Computed values

With r2SCAN+rVV10, we obtain for CuZn(110) on TiO2(101) (anatase structure) (remark: this method failed a lab check: a work of adhesion's change between two substrates) a work of separation of 0.76 J/m^2, an adhesion work (no more than twice the surface energy of the metal) of 0.76 J/m^2 and a Young–Dupré contact angle of 122 degrees.
Calculations on tetragonal Ca2Cu6P5(101) (I4/mmm) (outermost layer Cu, subsurface P, P, Cu and Ca) with r2SCAN yield a surface energy γ of 0.99 J/m^2.